orthorhombic ScSnBr5 (Immm) by sX-LDA => computed smallest direct gap 2.929 eV
monoclinic TaOCl2Br (C2/m) by GW (G₀W₀@r2SCAN) => computed smallest direct gap 4.887 eV
Ga2Se3 (P61) by B1WC => computed smallest direct gap 1.896 eV [experiment: Ga2Se3 (α, sphalerite, F-43m): smallest direct gap 2.1 eV]
rhombohedral TiSHI (R3m) by DSH => computed smallest direct gap 2.275 eV, median energy of the optical transitions 4.623 eV